1. HfCuAl [P-6m2, hexagonal]: DFT-r2SCAN imaginary part of the interband dielectric function at 3 eV 12, imaginary part of the interband dielectric function at 5 eV 12